DFT results

Hf3Cr2Ga6 intermetallic (No. 59) was studied in r2SCAN, where its elastic constant (C11) equals 223 GPa, its elastic constant (C12) equals 63.0 GPa, its elastic constant (C13) equals 50.4 GPa, its elastic constant (C22) equals 208 GPa, its elastic constant (C23) equals 66.6 GPa and its elastic constant (C33) equals 215 GPa.

Within r2SCAN, YRhPdAu (Pmmm) is found to have an elastic constant (C11) of 203 GPa, an elastic constant (C12) of 125 GPa, an elastic constant (C13) of 116 GPa, an elastic constant (C22) of 207 GPa, an elastic constant (C23) of 112 GPa and an elastic constant (C33) of 204 GPa.

SrMgF4 (strontium magnesium fluoride) (No. 36) was studied in r2SCAN, where its elastic constant (C11) equals 178 GPa, its elastic constant (C12) equals 40.5 GPa, its elastic constant (C13) equals 70.5 GPa, its elastic constant (C22) equals 95.1 GPa, its elastic constant (C23) equals 44.2 GPa and its elastic constant (C33) equals 113 GPa.

Within r2SCAN+rVV10, yttrium aluminum selenide (YAlSe3) (No. 6) is found to have an elastic constant (C46) of -0.9 GPa.

Y3VFe8 (R3m) was studied in r2SCAN, where its elastic constant (C11) equals 190 GPa, its elastic constant (C12) equals 66.3 GPa, its elastic constant (C13) equals 59.7 GPa, its elastic constant (C33) equals 203 GPa, its elastic constant (C44) equals 57.0 GPa and its elastic constant (C14) equals -5.1 GPa.

Within r2SCAN, barium aluminum silicide (Ba7Al4Si9) (No. 42) is found to have an elastic constant (C44) of 35.0 GPa, an elastic constant (C55) of 29.7 GPa and an elastic constant (C66) of 33.7 GPa.

Within r2SCAN+rVV10, C22H18Cl2N2Pd (No. 2) is found to have an elastic constant (C11) of 14.7 GPa, an elastic constant (C12) of 5.5 GPa, an elastic constant (C13) of 5.5 GPa, an elastic constant (C22) of 25.7 GPa, an elastic constant (C23) of 6.5 GPa and an elastic constant (C33) of 31.4 GPa.

Ag7SbTe6 (No. 146) was studied in r2SCAN+rVV10, where its elastic constant (C15) equals 3.9 GPa.